First-principles data

Co₃Fe₂ [No. 139] was studied in GGA-PBEsol, where its total magnetic moment equals 10.63 μB/formula unit.
Within GGA-PBE, MnHf₄Sb [No. 124] is found to have a total magnetic moment of 0.00 μB per formula unit.
Sc₃BiTe₆ [No. 10] was studied in r2SCAN+rVV10, where its magnetic moment per formula unit equals 0.00 μB.
ScTeCl [No. 186] was studied in GGA-PBE, where its magnetic moment equals 0.00 μB per formula unit.
Within r²SCAN, AgCu₂Mg [No. 148] is found to have a total magnetic moment per formula unit of 0.00 μ_B.
Ta2MnFe [P4/mmm] was studied in MGGAC, where its total magnetic moment per formula unit equals 0.87 μ_B.
Within r2SCAN+D4, GeTe₂ [No. 14] is found to have a magnetic moment per formula unit of 0.00 μB.
Within r²SCAN, Fe6CoPt [P4/mmm] is found to have a net moment per formula unit of 19.14 μB.
LuBiTe3 [Fddd] was studied in r²SCAN, where its magnetic moment equals 0.00 μB per formula unit.
Within r2SCAN+rVV10, Bi₂PbAgK₄ [No. 6] is found to have a total magnetic moment of 0.00 μB per formula unit.
C16H34Cu2N8O2PtS4 [P-1] was studied in r2SCAN+rVV10, where its total spin moment equals 2.00 μB/formula unit.
Ir₃Gd₄ [No. 220] was studied in GGA-PBE, where its total magnetic moment per formula unit equals 0.00 μB.
Ba3GeN [Pnma] was studied in r²SCAN, where its net magnetic moment equals 0.97 μB per formula unit.
cubic SrRuO3 [Pm-3m] was studied in GGA-PBEsol, where its total magnetic moment per formula unit equals 1.52 μ_B.
CaCuTi(PO4)3 [R3c] was studied in r²SCAN, where its total magnetic moment equals 0.00 μB/formula unit.
Within r2SCAN+rVV10, BaMgSi [Pnma] is found to have a M_tot of 0.00 μB per formula unit.
OsCl₃ [No. 193] was studied in r2SCAN+rVV10 (remark: the magnetic order is undecided), where its total magnetic moment equals 0.21 μB/formula unit.
Within r²SCAN, Y2ThSiON4 [Fmm2] is found to have a M_tot of 0.00 μB per formula unit.
Nb2CoP [P21/m] was studied in r²SCAN, where its net moment per formula unit equals 0.65 μB.
Within r²SCAN, In₅Lu₃O₁₂ [No. 230] is found to have a net moment per formula unit of 0.00 μB.
Within r²SCAN, Mn2Fe [I4/mmm] is found to have a magnetic moment per formula unit of 0.00 μB.
Within GGA-PBEsol, Sc₂SmO₄Cl [No. 123] (remark: another spin order may be lower) is found to have a M_tot of 5.00 μB per formula unit.
Bi₃TeI [No. 160] was studied in rev-vdW-DF2, where its total spin moment equals 0.00 μB per formula unit.
Within r²SCAN, LiHf3Re2 [P-3m1] is found to have a magnetic moment of 0.00 μB per formula unit.